Calculated properties

hexagonal PtSn(10-11) with a FeB-type TiB(001) overlayer; r²SCAN+rVV10; ideal work of separation (W_sep): 3.43 J m-2; shortest nearest-neighbor distance across the interface: 2.19 Å; contact potential: -0.856 eV
orthorhombic SrBi2Ta2O9(100) with a tetragonal Si3Ge(110) [diamond structure (100)] overlayer; r²SCAN+rVV10; ideal work of separation (W_sep): 3.17 J m-2; shortest nearest-neighbor distance across the interface: 1.64 Å; dipole potential step across the interface: 2.31 eV